Simulation summary

[r²SCAN] O4 Pt2 Y1 [I41/a, No. 88]: absorptive part of the interband relative permittivity at 3 eV = 0.86, absorptive part of the interband relative permittivity at 5 eV = 3.2
[r2SCAN+rVV10] As1 Te3 [Cmmm, No. 65]: absorptive part of the interband relative permittivity at 3 eV = 1.5, absorptive part of the interband relative permittivity at 5 eV = 0.70